Simulation summary

- Sr3LaTa3O12 [R3m, rhombohedral]: DFT-HSE06 unit cell volume (hexagonal axes, 57 atoms) 747.3 Å³
- cubic perovskite potassium magnesium chloride: DFT-PBEsol conventional cell volume 120.5 Å³, number of formula units Z 1
- In5PAs2Sb2 [Imm2, orthorhombic]: PET-OMat-S (machine-learned potential) cell volume V 631.2 Å³, number of atoms in the cell 20
- FeBi [P-1]: r2SCAN+rVV10 unit cell volume (48 atoms) 1139 Å³
- YCuAl5 [P4/mmm, tetragonal]: HSEsol cell volume (Z = 1) 122.3 Å³
- PtCd8 [I4/mmm, tetragonal]: DFT-HSE06 volume of the unit cell (Z = 2) 366.0 Å³, volume per atom 20.33 Å³
- Ba2Zn4GaAl3 [P-4m2, tetragonal]: DFT-r2SCAN unit cell volume 224.3 Å³, number of formula units Z 1
- HfGaAl [Pmma, orthorhombic]: PET-MAD-S 1.6 (machine-learned potential) volume of the unit cell (6 atoms) 103.1 Å³
- ZnCd3Se4 [I-42m, tetragonal]: DFT (LDA) cell volume 362.1 Å³, number of formula units Z 2
- Sc3CoGa3Ge2 [P-62m, hexagonal]: DFT-PBEsol conventional cell volume (9 atoms) 146.4 Å³
- C2H8FN4O4P [Cc, monoclinic]: r2SCAN+D3(BJ) volume of the conventional unit cell (Z = 4) 726.9 Å³
- ordered Ga0.5Al0.5N [P3m1, trigonal]: DFT-PBE cell volume (12 atoms) 134.4 Å³
- TbSb (terbium antimonide) [Fm-3m, cubic]: DFT-r2SCAN unit cell volume 240.0 Å³, number of atoms in the cell 8, volume per atom 30.00 Å³
- Ba2PbMoO6 [P2_1/c, monoclinic]: r2SCAN+rVV10 cell volume 318.0 Å³, number of atoms in the cell 20, volume per atom 15.90 Å³
- BAlP2 [P-4m2, tetragonal]: DFT-PBE cell volume (4 atoms) 64.26 Å³
- LaCuOS (lanthanum copper oxysulfide) [P4/nmm, tetragonal]: optB86b-vdW cell volume (8 atoms) 133.0 Å³, volume per atom 16.62 Å³
- bcc platinum: N12 volume of the conventional unit cell 30.68 Å³, number of atoms in the cell 2
- KTiCuAs2 [I-4m2, tetragonal]: r2SCAN+rVV10 volume of the unit cell (10 atoms) 223.7 Å³
- ordered Sn0.25Ge0.75 [I-42d, tetragonal]: DFT-PBE unit-cell volume (16 atoms) 428.3 Å³
- FePtNi2 [I-4m2, tetragonal]: EAM (force field) cell volume V (8 atoms) 92.92 Å³
- Sr2ZrTiO6 [I4/m, tetragonal]: SevenNet-0 (machine-learned potential) unit-cell volume 266.0 Å³, number of formula units Z 2, volume per atom 13.30 Å³
- Zr4AuIn3 [P4/mmm, tetragonal]: SevenNet-0 (machine-learned potential) unit cell volume (8 atoms) 176.0 Å³
- Ir3Pd2Si3 [Pbam, orthorhombic]: DFT-PBE cell volume 225.6 Å³, number of formula units Z 2, volume per atom 14.10 Å³
- Rh7Al [Fm-3m, cubic]: PET-MAD-S 1.6 (machine-learned potential) volume of the unit cell (32 atoms) 435.8 Å³
- AlGe2Si2As [Pmn2_1, orthorhombic]: r2SCAN+rVV10 unit cell volume (24 atoms) 521.3 Å³, volume per atom 21.72 Å³
- spinel MgRh2O4: MACE-MPA-0 (machine-learned potential) unit cell volume 649.6 Å³, number of atoms in the cell 56
- K5TlBi4Se2S8 [R-3m, rhombohedral]: r2SCAN+rVV10 cell volume V (hexagonal axes) 1627 Å³, number of formula units Z 3
- Cu2ZnGeSe4 (copper zinc germanium selenide) [Fmm2, orthorhombic]: DFT-r2SCAN unit cell volume (Z = 4) 697.1 Å³
- Y4CoAu [P-1, triclinic]: DFT-r2SCAN unit-cell volume (12 atoms) 312.0 Å³, volume per atom 26.00 Å³
- V2Co [I4/mcm]: DFT-r2SCAN volume of the conventional unit cell 148.7 Å³, number of formula units Z 4
- C4H14F5N2Sc [Ibam, orthorhombic]: r2SCAN+rVV10 unit cell volume (104 atoms) 845.5 Å³
- MoCu5 [R32, rhombohedral]: DFT-HSE06 (remark: doubtful) cell volume V (hexagonal axes) 232.8 Å³, number of formula units Z 3